First-principles data

r2SCAN gives In17Li3N18 (Cm) a conventional cell volume of 1124 Å³ and a number of formula units Z of 2.

SevenNet-0 (machine-learned potential) gives YAlN2 (P4/mmm) a volume of the conventional unit cell of 48.97 Å³ and a number of formula units Z of 1.

HSE06+D3 gives Cs4Ca3As2S2 (Cccm) a cell volume V of 1550 Å³ and a number of atoms in the cell of 44.

TM gives BiHfPd (P-62m) a volume of the unit cell (9 atoms) of 183.7 Å³.

HISS predicts that Bi2Ca3 (P-3m1) (remark: doubtful: it relaxed to a cell whose proportions differ from the given one's by over 8%) has a unit cell volume of 180.2 Å³, a number of formula units Z of 1 and a volume per atom of 36.05 Å³.

PET-OMat-S (machine-learned potential) gives CdMg2O3 (P4/nmm) a unit cell volume (Z = 2) of 135.0 Å³ and a volume per atom of 11.25 Å³.

SOGGA predicts that RbMgAgTe2 (I-4m2) has a cell volume V of 303.0 Å³ and a number of atoms in the cell of 10.

HSE06 gives Ba4PtPd (C2/m) a unit cell volume (Z = 2) of 562.0 Å³.

r2SCAN predicts that BrCdF (P4/nmm) has a unit cell volume of 118.6 Å³, a number of atoms in the cell of 6 and a volume per atom of 19.77 Å³.

r2SCAN gives Ba2Se3 (P-1) a unit cell volume (Z = 1) of 171.5 Å³.

r2SCAN gives Ti7SiO16 (Pc) a conventional cell volume of 474.2 Å³, a number of formula units Z of 2 and a volume per atom of 9.880 Å³.

r2SCAN predicts that Mg2PtRh (Fm-3m) has a unit cell volume (16 atoms) of 239.5 Å³.

PBEsol gives HfSiTa (P4/mbm) a volume of the conventional unit cell of 202.1 Å³ and a number of atoms in the cell of 12.

rigid-ion Morse (force field) gives SnO2 (P6222) a cell volume (9 atoms) of 216.3 Å³ and a volume per atom of 24.03 Å³.

BLYP gives ZnCdSi2As4 (I-4) a unit-cell volume (16 atoms) of 397.2 Å³.

HSE06 gives KRbLiVTe4 (I-4) a volume of the conventional unit cell of 609.6 Å³, a number of formula units Z of 2 and a volume per atom of 38.10 Å³.